First-principles data

- CuPtSc [No. 63]: DFT-r2SCAN absorptive part of the interband relative permittivity at 3 eV 12, absorptive part of the interband relative permittivity at 5 eV 13
- Fe3RhIr2 [Cmmm]: DFT-r2SCAN (remark: metallic, and in good metals electrons carry most of the heat) B/G ratio 2.61, longitudinal wave velocity 5.20 km/s, shear wave velocity 2.62 km/s, mean sound velocity v_m 2.93 km/s, T_D 369 K, κ_min 1.0 W/m-K
- AuH4K3 [No. 59]: DFT-HSE06 theoretical smallest direct gap 3.14 eV, theoretical band gap including spin-orbit coupling 2.97 eV, theoretical lowest direct bandgap including spin-orbit interaction 3.10 eV
- CS3Sc8 [No. 166]: DFT-r2SCAN CIELAB lightness L* 70, CIELAB a* (+ red, − green) 3, colour coordinate b* 4, C* (CIELAB color) 5
- I6PaSc [No. 12]: r²SCAN+rVV10 Sc-projected spin moment magnitude from a calculation with spin-orbit coupling 0.40 Bohr magnetons, Pa-projected spin moment magnitude from a calculation with spin-orbit coupling 1.25 Bohr magnetons
- BiGaIr2S6 [No. 11]: r²SCAN with HSE06 band edges (remark: only lower bounds) p-type Fermi-level pinning energy relative to the valence band maximum -0.10 eV, n-type pinning energy below the conduction band minimum 0.28 eV
- GaP, Si–Zn complex (Si_Ga–Zn_Ga): DFT-HSE06 spin magnetic moment in the 0 charge state 0 Bohr magnetons
- ZrB12 [Fm-3m]: DFT-r2SCAN Zr 4d orbital occupancy per atom 2.6, DOS-weighted average of E − E_F over occupied Zr 4d states -4.20 eV, B 2p orbital occupancy per atom 2.4, DOS-weighted average of E − E_F over occupied B 2p states -5.74 eV
- Na2Si2O5 [P21/c]: r²SCAN shifted to the HSE06 gap E_onset (direct absorption, α = 1/μm) 6.68 eV, theoretical onset–gap separation (E_onset − E_gap) 0.35 eV, E_onset (direct absorption, α = 10/μm) 8.03 eV, direct optical absorption coefficient α at λ = 589 nm 0.00 per μm, ideal solar cell efficiency η (thickness L = 0.5 μm, direct absorption) 0.0 %
- CrO6PbPu [No. 163]: r²SCAN+U magnetization M 0.44 Bohr magnetons per atom
- B2PdRh3 [No. 6]: DFT-r2SCAN (remark: metallic, and in good metals electrons carry most of the heat) B/G ratio 4.43, longitudinal wave velocity 5.51 km/s, shear wave velocity 2.30 km/s, mean sound velocity v_m 2.60 km/s, T_D 337 K, κ_min 1.1 W/m-K
- MnN8PaU3 [No. 107]: DFT-r2SCAN theoretical energy gap 0.00 eV